Calculated properties

SnPO3F (P21/c), scheme: MBD-FI, parts: layers | HSE06 without dispersion (on r²SCAN+rVV10's structures) | exfoliation energy E_exf at the HSE06 level with no vdW term: 0.3 meV/Å²